DFT results

| Compound | Space group | System | Method | Remark | Result |
|---|---|---|---|---|---|
| alpha-strontium aluminate | - | O vacancy defect | the study of a defect in HSE06 (with r²SCAN+rVV10's lattice and size correction) | - | HSE06 energy separation between the deepest defect level and the nearest band edge 3.00 eV |
| beta-gallium oxide | C2/m, monoclinic | Ga-site Hf | a hydrogen-like model (on r²SCAN's band mass) | a hydrogen-like estimate | HSE06 energy separation between the deepest defect level and the nearest band edge 0.03 eV; ionisation energy of the Hf donor (E_CBM − ED) from HSE06 0.03 eV |